At the r²SCAN+U level, Ba1 Co1 O2 in No. 152 shows a centroid of the Ba-projected phonon DOS of 99 cm⁻¹, a centroid of the Co-projected phonon DOS of 207 cm⁻¹ and a centroid of the O-projected phonon DOS of 336 cm⁻¹. According to r²SCAN+rVV10, MgSn2Se4 in C2/m has a centroid of the Mg-projected phonon DOS of 193 cm⁻¹, a centroid of the Sn-projected phonon DOS of 90 cm⁻¹ and a centroid of the Se-projected phonon DOS of 127 cm⁻¹. At the r²SCAN+U level, β-uranous-uranic oxide shows a centroid of the U-projected phonon DOS of 153 cm⁻¹ and a centroid of the O-projected phonon DOS of 348 cm⁻¹. According to r²SCAN+rVV10, Ag1 Bi2 Cl1 Se3 in No. 11 has a centroid of the Ag-projected phonon DOS of 64 cm⁻¹, a centroid of the Bi-projected phonon DOS of 74 cm⁻¹, a centroid of the Se-projected phonon DOS of 131 cm⁻¹ and a centroid of the Cl-projected phonon DOS of 126 cm⁻¹.